## Hf₂Ta₃Si₄ (P2₁/c)
DFT (r2SCAN) results
conventional cell volume: 292.3 Å³
number of formula units Z: 2

## K₈TaMo₇O₂₄ (P4/mmm)
DFT (r2SCAN) results
unit cell volume: 484.4 Å³
number of formula units Z: 1
volume per atom: 12.11 Å³

## Li₂Zn (Cmcm)
SevenNet-0 (machine-learned potential) results
volume of the unit cell: 190.1 Å³
number of formula units Z: 4

## WCu₃ (Pbcm)
DFT (r2SCAN) results
cell volume: 1020 Å³
number of formula units Z: 20

## CsNaF2 (R-3m)
PBE+D3(BJ) results
cell volume V (hexagonal axes): 231.5 Å³
number of formula units Z: 3
volume per atom: 19.30 Å³

## Sr₆SnGeNF (F-43m)
DFT (LDA) results
cell volume V: 1030 Å³
number of atoms in the cell: 40

## YNiIn (P-62m)
BEEF-vdW results
conventional cell volume (9 atoms): 186.3 Å³
volume per atom: 20.70 Å³

## zinc blende gallium(III) antimonide (F-43m)
HSE06+D3 results
conventional cell volume (8 atoms): 221.4 Å³